First-principles data

Formula	Space group	Functional	Result
Zr2RuPt5	No. 55	r²SCAN	plasma frequency ωp 3.61 eV; RMS Fermi velocity 3.74 ×10⁵ m/s; bulk resistivity × electron mean free path 15.9 ×10⁻¹⁶ Ω m²; minimum plasma frequency 3.40 eV; max. plasma freq. 3.85 eV; resistivity–mean free path product along the best axis 15.2 ×10⁻¹⁶ Ω m²
Ti4PS5	No. 12	r²SCAN	plasma frequency ωp 3.12 eV; RMS Fermi velocity 3.55 ×10⁵ m/s; bulk resistivity × electron mean free path 19.0 ×10⁻¹⁶ Ω m²; minimum plasma frequency 1.83 eV; max. plasma freq. 4.13 eV; resistivity–mean free path product along the best axis 11.5 ×10⁻¹⁶ Ω m²
Ca2Mn2As2N	I4/mmm	r²SCAN	plasma frequency ωp 1.94 eV; RMS Fermi velocity 3.40 ×10⁵ m/s; bulk resistivity × electron mean free path 46.9 ×10⁻¹⁶ Ω m²; minimum plasma frequency 1.65 eV; max. plasma freq. 2.07 eV; resistivity–mean free path product along the best axis 41.3 ×10⁻¹⁶ Ω m²
Ba2CuAg3Sb4	No. 115	r2SCAN+rVV10	plasma frequency ωp 4.36 eV; RMS Fermi velocity 7.68 ×10⁵ m/s; bulk resistivity × electron mean free path 21.6 ×10⁻¹⁶ Ω m²; minimum plasma frequency 1.99 eV; max. plasma freq. 5.15 eV; resistivity–mean free path product along the best axis 16.0 ×10⁻¹⁶ Ω m²
La2MnPd4As3	P-4m2	r²SCAN	plasma frequency ωp 2.15 eV; RMS Fermi velocity 2.80 ×10⁵ m/s; bulk resistivity × electron mean free path 32.4 ×10⁻¹⁶ Ω m²; minimum plasma frequency 1.96 eV; max. plasma freq. 2.24 eV; resistivity–mean free path product along the best axis 30.8 ×10⁻¹⁶ Ω m²
Mg3HfIn4	I4/mmm	r²SCAN	plasma frequency ωp 4.86 eV; RMS Fermi velocity 6.98 ×10⁵ m/s; bulk resistivity × electron mean free path 16.2 ×10⁻¹⁶ Ω m²; minimum plasma frequency 4.70 eV; max. plasma freq. 5.16 eV; resistivity–mean free path product along the best axis 13.6 ×10⁻¹⁶ Ω m²
Co2NiRh	No. 51	r²SCAN	plasma frequency ωp 5.83 eV; RMS Fermi velocity 3.99 ×10⁵ m/s; bulk resistivity × electron mean free path 7.30 ×10⁻¹⁶ Ω m²; minimum plasma frequency 5.69 eV; max. plasma freq. 6.03 eV; resistivity–mean free path product along the best axis 6.57 ×10⁻¹⁶ Ω m²
Pd6P	No. 14	r²SCAN	plasma frequency ωp 3.27 eV; RMS Fermi velocity 3.61 ×10⁵ m/s; bulk resistivity × electron mean free path 18.4 ×10⁻¹⁶ Ω m²; minimum plasma frequency 3.15 eV; max. plasma freq. 3.38 eV; resistivity–mean free path product along the best axis 17.4 ×10⁻¹⁶ Ω m²
Sc8Zr4In	No. 12	r²SCAN	plasma frequency ωp 2.25 eV; RMS Fermi velocity 2.04 ×10⁵ m/s; bulk resistivity × electron mean free path 21.2 ×10⁻¹⁶ Ω m²; minimum plasma frequency 1.57 eV; max. plasma freq. 3.00 eV; resistivity–mean free path product along the best axis 12.5 ×10⁻¹⁶ Ω m²
V3Cr2Rh	No. 123	r²SCAN	plasma frequency ωp 3.52 eV; RMS Fermi velocity 2.59 ×10⁵ m/s; bulk resistivity × electron mean free path 13.0 ×10⁻¹⁶ Ω m²; minimum plasma frequency 3.39 eV; max. plasma freq. 3.59 eV; resistivity–mean free path product along the best axis 12.5 ×10⁻¹⁶ Ω m²
WNi12Al3	P4/mmm	r²SCAN	plasma frequency ωp 2.10 eV; RMS Fermi velocity 2.33 ×10⁵ m/s; bulk resistivity × electron mean free path 33.5 ×10⁻¹⁶ Ω m²; minimum plasma frequency 1.50 eV; max. plasma freq. 2.34 eV; resistivity–mean free path product along the best axis 26.9 ×10⁻¹⁶ Ω m²
ScGa	No. 221	r²SCAN	plasma frequency ωp 3.82 eV; RMS Fermi velocity 5.10 ×10⁵ m/s; bulk resistivity × electron mean free path 19.9 ×10⁻¹⁶ Ω m²
Cu7Ag	No. 123	r²SCAN	plasma frequency ωp 8.56 eV; RMS Fermi velocity 11.0 ×10⁵ m/s; bulk resistivity × electron mean free path 7.56 ×10⁻¹⁶ Ω m²; minimum plasma frequency 8.37 eV; max. plasma freq. 8.66 eV; resistivity–mean free path product along the best axis 7.41 ×10⁻¹⁶ Ω m²
Co4ZnAl5	No. 123	r²SCAN	plasma frequency ωp 3.74 eV; RMS Fermi velocity 5.30 ×10⁵ m/s; bulk resistivity × electron mean free path 19.3 ×10⁻¹⁶ Ω m²; minimum plasma frequency 2.08 eV; max. plasma freq. 4.34 eV; resistivity–mean free path product along the best axis 14.6 ×10⁻¹⁶ Ω m²
Cu3O4	No. 14	r²SCAN	plasma frequency ωp 1.79 eV; RMS Fermi velocity 1.90 ×10⁵ m/s; bulk resistivity × electron mean free path 32.1 ×10⁻¹⁶ Ω m²; minimum plasma frequency 1.58 eV; max. plasma freq. 2.07 eV; resistivity–mean free path product along the best axis 23.7 ×10⁻¹⁶ Ω m²
Mg2PtGa6	No. 12	r²SCAN	plasma frequency ωp 5.96 eV; RMS Fermi velocity 8.60 ×10⁵ m/s; bulk resistivity × electron mean free path 12.5 ×10⁻¹⁶ Ω m²; minimum plasma frequency 5.23 eV; max. plasma freq. 6.37 eV; resistivity–mean free path product along the best axis 11.2 ×10⁻¹⁶ Ω m²
Ta4NbSn	No. 12	r²SCAN	plasma frequency ωp 3.59 eV; RMS Fermi velocity 3.53 ×10⁵ m/s; bulk resistivity × electron mean free path 14.3 ×10⁻¹⁶ Ω m²; minimum plasma frequency 2.93 eV; max. plasma freq. 3.95 eV; resistivity–mean free path product along the best axis 11.4 ×10⁻¹⁶ Ω m²
Mg14GaSi	No. 38	r²SCAN	plasma frequency ωp 5.00 eV; RMS Fermi velocity 7.58 ×10⁵ m/s; bulk resistivity × electron mean free path 15.9 ×10⁻¹⁶ Ω m²; minimum plasma frequency 4.64 eV; max. plasma freq. 5.19 eV; resistivity–mean free path product along the best axis 15.0 ×10⁻¹⁶ Ω m²
Zr2CoPd	C2/m	r²SCAN	plasma frequency ωp 2.34 eV; RMS Fermi velocity 2.74 ×10⁵ m/s; bulk resistivity × electron mean free path 27.2 ×10⁻¹⁶ Ω m²; minimum plasma frequency 2.05 eV; max. plasma freq. 2.68 eV; resistivity–mean free path product along the best axis 22.9 ×10⁻¹⁶ Ω m²
Pd5InP	No. 123	r²SCAN	plasma frequency ωp 3.40 eV; RMS Fermi velocity 6.74 ×10⁵ m/s; bulk resistivity × electron mean free path 29.9 ×10⁻¹⁶ Ω m²; minimum plasma frequency 3.16 eV; max. plasma freq. 3.84 eV; resistivity–mean free path product along the best axis 22.3 ×10⁻¹⁶ Ω m²
Ta2MoSi6	No. 21	r²SCAN	plasma frequency ωp 2.74 eV; RMS Fermi velocity 4.00 ×10⁵ m/s; bulk resistivity × electron mean free path 29.5 ×10⁻¹⁶ Ω m²; minimum plasma frequency 2.06 eV; max. plasma freq. 3.18 eV; resistivity–mean free path product along the best axis 25.5 ×10⁻¹⁶ Ω m²
Nb5Ga4	P63/mcm	r²SCAN	plasma frequency ωp 2.64 eV; RMS Fermi velocity 3.46 ×10⁵ m/s; bulk resistivity × electron mean free path 26.3 ×10⁻¹⁶ Ω m²; minimum plasma frequency 2.43 eV; max. plasma freq. 3.00 eV; resistivity–mean free path product along the best axis 22.9 ×10⁻¹⁶ Ω m²
Ag2Ga5	R-3m	r²SCAN	plasma frequency ωp 8.26 eV; RMS Fermi velocity 11.7 ×10⁵ m/s; bulk resistivity × electron mean free path 8.88 ×10⁻¹⁶ Ω m²; minimum plasma frequency 6.77 eV; max. plasma freq. 8.91 eV; resistivity–mean free path product along the best axis 7.72 ×10⁻¹⁶ Ω m²
TaBe12	No. 139	r²SCAN	plasma frequency ωp 4.75 eV; RMS Fermi velocity 6.37 ×10⁵ m/s; bulk resistivity × electron mean free path 16.6 ×10⁻¹⁶ Ω m²; minimum plasma frequency 4.28 eV; max. plasma freq. 5.57 eV; resistivity–mean free path product along the best axis 11.7 ×10⁻¹⁶ Ω m²